Simulation summary

At the r2SCAN0 level, Fr2KYCl6 (I4/m) shows a computed bandgap energy of 7.50 eV.

At the GGA-PBE level, NaCl shows a computed bandgap energy of 5.16 eV. In the lab, NaCl (Fm-3m) shows a band gap of 8.75 eV (rock salt, mostly low-temperature values).

According to HSE06 hybrid DFT, AcTaSiO₆ (P312) has a computed bandgap energy of 5.14 eV.

At the GW (G₀W₀@PBE) level, zinc-blende ZnS (F-43m) (at 2.5 GPa) shows a computed bandgap energy of 3.53 eV. Experimentally, ZnS (zincblende, F-43m) at ambient pressure has a band gap of 3.68 eV (300 K).